DFT results

We ran r2SCAN on Fe5B6 (Cmmm) and found that its total magnetic moment is 9.08 μB per formula unit.

We ran r2SCAN on LaCu2Au4 (R-3m) and found that its total magnetic moment is 0.00 μB per formula unit.

When LiTe2 (I4/mmm) is calculated with vdW-DF3-opt2, the total magnetic moment is 0.00 μB per formula unit.

We ran r2SCAN+U on KMn2(PO4)3 (R-3) and found that its total magnetic moment is 0.00 μB per formula unit.

When In2Cr3F8 (P-1) is calculated with r2SCAN+U+rVV10, the total magnetic moment is 0.00 μB per formula unit.

When MoZnInF6 (P312) is calculated with optB86b-vdW+U+SOC, the total magnetic moment is 2.99 μB per formula unit.

We ran r2SCAN+U on CuZn(SeO3)2 (P21/c) and found that its total magnetic moment is 1.0 μB per formula unit.

We ran r2SCAN on Pd2CuIn (Pmmn) and found that its total magnetic moment is 0.00 μB per formula unit.

We ran r2SCAN on Sc5GeSe5 (C2/m) and found that its total magnetic moment is 0.00 μB per formula unit.

When La2GdO3 (P-3m1) is calculated with r2SCAN+rVV10, the total magnetic moment is 0.00 μB per formula unit.

We ran r2SCAN+rVV10 on MgAlSbSe (Pmn21) and found that its total magnetic moment is 0.00 μB per formula unit.

When LiTi2Cl6 (Fdd2) is calculated with PBE, the total magnetic moment is 3.00 μB per formula unit.

We ran HSE06+D3(BJ) on TaWV2S8 (Pmm2) (remark: another spin order may be lower) and found that its total magnetic moment is 2.79 μB per formula unit.

When VCu3 (P63/mmc) is calculated with r2SCAN (remark: not the ground state), the total magnetic moment is 2.51 μB per formula unit.

We ran PBEsol on Na2CdSiO4 (I-4) and found that its total magnetic moment is 0.00 μB per formula unit.

When CaHg2Te3 (Cc) is calculated with r2SCAN+rVV10, the total magnetic moment is 0.00 μB per formula unit.

When AuMo3SeI5 (P-1) is calculated with r2SCAN, the total magnetic moment is 0.00 μB per formula unit.

When NaIrSe2 (P-3m1) is calculated with r2SCAN+rVV10, the total magnetic moment is 0.00 μB per formula unit.

When γ-trititanium pentaoxide (C2/c) is calculated with r2SCAN+U (remark: the magnetic order is undecided), the total magnetic moment is 2.0 μB per formula unit.

We ran r2SCAN on Ca2CuFeO3S (P4/nmm) and found that its total magnetic moment is 0.00 μB per formula unit.

When GdPdSb (F-43m) is calculated with HSE06 (remark: another spin order may be lower), the total magnetic moment is 7.00 μB per formula unit.

We ran r2SCAN on Mg4HfN4 (P-1) and found that its total magnetic moment is 0.00 μB per formula unit.

When RuSi2 (Cmce) is calculated with r2SCAN+rVV10, the total magnetic moment is 0.00 μB per formula unit.

When CsNb3O8 (Cmcm) is calculated with HSE06, the total magnetic moment is 0.00 μB per formula unit.